DFT results

r2SCAN meta-GGA run on Ti2Ta5Nb5 (space group C2/m) finished: ρλ along the worst axis = 11.0 ×10⁻¹⁶ Ω m²
r2SCAN meta-GGA run on Sr3Ag2In4 (space group C2/m) finished: ρλ along the worst axis = 46.4 ×10⁻¹⁶ Ω m²
r2SCAN meta-GGA run on HfIrGa (space group Pnma) finished: ρλ along the worst axis = 26.1 ×10⁻¹⁶ Ω m²
r2SCAN meta-GGA run on MgHf3Pd12 (space group P4/mmm) finished: ρλ along the worst axis = 41.1 ×10⁻¹⁶ Ω m²